According to vdW-DF3-opt1, MoWSi4 [Cmmm] has a unit cell volume of 162.1 Å³, a number of formula units Z of 2 and a volume per atom of 13.51 Å³.